| Formula | Space group | Theory | Remark | Magnetic moment per formula unit [μB] |
|---|---|---|---|---|
| NaLiN6 | P3m1 | r²SCAN | - | 0.00 |
| Pb2Mn2Yb | I4/mmm | GGA-PBEsol | not the ground state; 4f moments left out | 5.14 |
| MoTaThO6 | Pna2_1 | r2SCAN+U+rVV10 | - | 0.00 |
| zircon VScO4 | - | r²SCAN | - | 0.00 |
| FeSbO4 | I4_1md | r2SCANh | - | 0.00 |
| NaLiO | C2/m | r²SCAN | - | 0.00 |
| CuCoMn2Sb2 | R3m | SCAN | - | 8.05 |
| InSbO2S | Pnma | HSE06+D3 | - | 0.00 |
| CeNaO2 | I4_1/amd | rSCAN | other calculations of this phase find no net moment | 1.0 |
| Cu2SiH2S4 | Fmm2 | HSEsol | - | 0.00 |
| FeCaN2 | I-42d | r²SCAN | - | 0.00 |
| ReTe2Cl12 | P-1 | r2SCAN+rVV10 | - | 0.00 |
| HfK2F6 | P-3m1 | r²SCAN | - | 0.00 |
| RuCrSr2O6 | R-3 | PBE+U | - | 0.00 |
| CrScBa2N4 | C2/m | r²SCAN | - | 0.00 |
| TiCrCl4 | C2/c | r2SCAN+U+rVV10 | - | 0.00 |